DFT results

La2PdPt3Ga2 (P3m1)
functional: r2SCAN
G: 34.9 GPa
E-modulus: 94.4 GPa
Poisson ratio: 0.35
mass per unit volume: 11.1 g/cm^3
bulk modulus of elasticity: 102 GPa
universal anisotropy: 0.24

Mo₂Sc₃Ge₃ (P6₃/mcm, No. 193)
functional: r2SCAN
G: 84 GPa
E-modulus: 208 GPa

ZnRhSr₂N (P4/mmm, No. 123)
functional: r2SCAN
G: 36.5 GPa
E-modulus: 92.8 GPa
Poisson ratio: 0.27
mass per unit volume: 5.39 g/cm^3
bulk modulus of elasticity: 60.7 GPa
universal anisotropy: 2.2

BiY₄As₂Se (P2/m, No. 10)
functional: r2SCAN+rVV10
G: 50.7 GPa
E-modulus: 125 GPa
Poisson ratio: 0.23
mass per unit volume: 6.36 g/cm^3
bulk modulus of elasticity: 77.2 GPa
universal anisotropy: 0.74

Bi₃KO₄Br₂ (Amm2, No. 38)
functional: r2SCAN
G: 23.4 GPa
E-modulus: 59.4 GPa
Poisson ratio: 0.27
mass per unit volume: 7.09 g/cm^3
bulk modulus of elasticity: 38.3 GPa
universal anisotropy: 1.3

Ni2IrZn3 (P-3m1)
functional: r2SCAN
G: 70.9 GPa
E-modulus: 189 GPa
Poisson ratio: 0.33
mass per unit volume: 11.4 g/cm^3
bulk modulus of elasticity: 189 GPa
universal anisotropy: 1.9

Sr3Cu2Ga7 (R-3m)
functional: r2SCAN
G: 39.6 GPa
E-modulus: 97.2 GPa
Poisson ratio: 0.23
mass per unit volume: 6.04 g/cm^3
bulk modulus of elasticity: 59.6 GPa
universal anisotropy: 0.10

Sr2Mo2O5N (Pmmm)
functional: r2SCAN+U
G: 95.3 GPa
E-modulus: 244 GPa
Poisson ratio: 0.28
mass per unit volume: 6.00 g/cm^3
bulk modulus of elasticity: 184 GPa
universal anisotropy: 0.22

Pt6Si5 (P21/m)
functional: r2SCAN
G: 78 GPa
E-modulus: 207 GPa

Co4Ni3Cu (I4/mmm)
functional: r2SCAN
G: 57 GPa
E-modulus: 156 GPa

FeMn₅MgO₁₂ (P1, No. 1)
functional: r2SCAN+U+rVV10
G: 53.2 GPa
E-modulus: 133 GPa
Poisson ratio: 0.25
mass per unit volume: 4.47 g/cm^3
bulk modulus of elasticity: 65.7 GPa
universal anisotropy: 5.8

Pb₂CsI₅ (I4/mcm, No. 140)
functional: r2SCAN+rVV10
G: 10 GPa
E-modulus: 24 GPa

Ga₂PtRhLa (P4/nmm, No. 129)
functional: r2SCAN
G: 35.7 GPa
E-modulus: 98.1 GPa
Poisson ratio: 0.37
mass per unit volume: 10 g/cm^3
bulk modulus of elasticity: 129 GPa
universal anisotropy: 0.02

IrCa₂Si (R3m, No. 160)
functional: r2SCAN+rVV10
G: 14.1 GPa
E-modulus: 37.9 GPa
Poisson ratio: 0.34
mass per unit volume: 4.54 g/cm^3
bulk modulus of elasticity: 34.3 GPa
universal anisotropy: 3.9

Ni₄Ti₄Ge₇ (I4/mmm, No. 139)
functional: r2SCAN
G: 86 GPa
E-modulus: 220 GPa

GaAu₆Ca₂ (P-3m1, No. 164)
functional: r2SCAN
G: 11.4 GPa
E-modulus: 32.9 GPa
Poisson ratio: 0.44
mass per unit volume: 12.1 g/cm^3
bulk modulus of elasticity: 93.0 GPa
universal anisotropy: 2.3

ZrNi₂Ge (P6₃/mmc, No. 194)
functional: r2SCAN
G: 85 GPa
E-modulus: 221 GPa

GaAl2Si4As3 (R3m)
functional: r2SCAN+rVV10
G: 53 GPa
E-modulus: 131 GPa

Ra (Im-3m, No. 229)
functional: r2SCAN
G: 5.1 GPa
E-modulus: 12.5 GPa
Poisson ratio: 0.22
mass per unit volume: 5.17 g/cm^3
bulk modulus of elasticity: 7.5 GPa
universal anisotropy: 4.0
expt.: density 5.5 g/cm³ (bcc, 293 K)

Mo3PtCuN (P213)
functional: r2SCAN
G: 138 GPa
E-modulus: 358 GPa
Poisson ratio: 0.30
mass per unit volume: 12.1 g/cm^3
bulk modulus of elasticity: 293 GPa
universal anisotropy: 0.01

HgZnSi2As4 (I-42m)
functional: r2SCAN
G: 38 GPa
E-modulus: 97 GPa

CuY₂Ge₄O₁₂ (P-1, No. 2)
functional: r2SCAN
G: 43.2 GPa
E-modulus: 114 GPa
Poisson ratio: 0.31
mass per unit volume: 4.79 g/cm^3
bulk modulus of elasticity: 93.0 GPa
universal anisotropy: 1.1

Er3Zr3RuPd2 (P-62m)
functional: r2SCAN
G: 17.1 GPa
E-modulus: 48.6 GPa

Fe₇Ti (Im-3m, No. 229)
functional: r2SCAN
G: 43 GPa